DFT results

tetragonal Cs2In3 (space group I4/mmm, #139), hole transport / r2SCAN+SOC (remark: The undoped crystal's own electrons and holes change the coefficient by 10 μV/K or more up to 10²⁰ per cm³ at 300 K, up to 10²⁰ at 600 K and up to 10²⁰ at 900 K, and the second set's often at heavier doping and lower temperature too. Those values, of which some even have their sign reversed, hang on the overlap, and on giving electrons and holes the same relaxation time. r2SCAN can close a real gap. HSE06 gives these bands a gap of 0.16 eV) / 900 K Seebeck coefficient when doped to 1e+18 carriers per cubic centimeter: -74 uV/K / 900 K Seebeck coefficient when doped to 1e+19 carriers per cubic centimeter: -70 uV/K / 900 K Seebeck coefficient when doped to 1e+20 carriers per cubic centimeter: -6 uV/K / 900 K Seebeck coefficient when doped to 1e+21 carriers per cubic centimeter: 75 uV/K
tetragonal MnPd3Al2 (space group P4/mmm, #123) / r²SCAN / G-modulus: 52.7 GPa / elastic modulus (E): 142 GPa / lateral contraction ratio ν: 0.35 / density: 8.18 g/cm³ / bulk modulus: 153 GPa / universal anisotropy index A^U: 2.5
Ni(111) on a MgAl2O4(001) substrate / r2SCAN+rVV10 with HSE06 band edges / electron Schottky barrier: 3.31 eV
monoclinic Na3Tm2InSe6 (space group C2/m, #12), Tm-site Zr / HSE (remark: further charges may be stable; 4f levels left out) / (+1/0) CTL above the VBM: 1.81 eV / donor ionization energy (+1/0): 0.39 eV
LiTa3O8 (space group Pmma) / r²SCAN / E_above_hull: 33 meV atom⁻¹ / atomisation energy per atom: 7.02 eV per atom / density: 7.63 g/cm³ / energy of formation including the spin-orbit interaction: -3.002 eV per atom
hexagonal PdCu3Ga3 (space group P63/m, #176) / r²SCAN / average Pd Bader charge: -0.67 e / average Cu Bader charge: -0.05 e / average Ga Bader charge: 0.28 e
InAl3P4 (space group P-43m), electrons / HSE06+SOC / peak relaxation-time-normalized power factor at 600 K with S at least 100 μV K⁻¹ in absolute value: 29 ×10¹⁰ W/(m K² s)
tetragonal La2Pt4AgSb3 (space group P-4m2, #115) / r²SCAN / Fermi-level DOS projected onto La 5d orbitals (per eV per La atom): 0.56 / Fermi-level DOS projected onto La 4f orbitals (per eV per La atom): 0.097 / Fermi-level DOS projected onto Pt 5d orbitals (per eV per Pt atom): 0.24 / Fermi-level DOS projected onto Ag 4d orbitals (per eV per Ag atom): 0.049 / Fermi-level DOS projected onto Sb 5s orbitals (per eV per Sb atom): 0.029 / Fermi-level DOS projected onto Sb 5p orbitals (per eV per Sb atom): 0.29
cubic HfCoRhSn (space group F-43m, #216), 119Sn Mössbauer spectrum / r²SCAN / isomeric shift of Sn referred to CaSnO3 or SnO2: 1.18 mm/s / quadrupole splitting ΔEQ of Sn: 0.00 mm/s
BaCa2MnCl8 (space group P2/m) / HSE / calculated bandgap energy: 5.5 eV
hexagonal La2B3Br (space group P-6m2, #187) / r²SCAN / Im ε_inter at ħω = 0.5 eV: 20 / Im ε_inter at ħω = 0.75 eV: 18 / Im ε_inter at ħω = 1 eV: 20 / Im ε_inter at ħω = 1.25 eV: 16 / Im ε_inter at ħω = 1.5 eV: 12 / Im ε_inter at ħω = 2 eV: 13
tetragonal GdVO4 (space group I41/amd, #141), temperature: 300, grain: 20 / Boltzmann equation in the hybrid HSE06 (remark: without scattering by spins) / average lattice thermal conductivity at room temperature from the Boltzmann transport equation (HSE06): 7.70 W m-1 K-1 / lattice contribution to the thermal conductivity at room temperature, minimized over direction (Boltzmann equation, HSE06 hybrid functional): 7.10 W m-1 K-1 / anisotropy factor κ_lat(max)/κ_lat(min) at room temperature from the BTE with the HSE06 hybrid functional: 1.25 / average lattice thermal conductivity at room temperature for a grain size of 20 nm (BTE, HSE06): 3.32 W m-1 K-1; vs expt.: thermal conductivity 9.9 W/(m K) (zircon, single crystal, along a, 300 K, undoped)
monoclinic La2AgAl2 (space group C2/m, #12) / r²SCAN / volume-normalised absorption cross-section of a small spherical particle in water over 400–700 nm: 15 μm²/μm³ / volume-normalised absorption cross-section of a small spherical particle in water over 700–1350 nm: 4.1 μm²/μm³
tetragonal Zr8Si (space group I4/mmm, #139) / r²SCAN / ρλ product along the least favorable axis: 17.5 ×10⁻¹⁶ Ω m²
rhombohedral NaAuF6 (space group R-3, #148) / r²SCAN / electron density-of-states effective mass: 29 m_e / Nc at room temperature: 3.9e+21 cm⁻³ / energy offset of the second conduction band from the first: 0.00 eV / effective mass of holes: 5.1 m_e / mdh*: 17 m_e / Nv at room temperature: 1.7e+21 cm⁻³
orthorhombic ZrRhSi (space group Pnma, #62) / r²SCAN / Im ε_inter at ħω = 0.5 eV: 30 / Im ε_inter at ħω = 0.75 eV: 21 / Im ε_inter at ħω = 1 eV: 24 / Im ε_inter at ħω = 1.25 eV: 28 / Im ε_inter at ħω = 1.5 eV: 27 / Im ε_inter at ħω = 2 eV: 22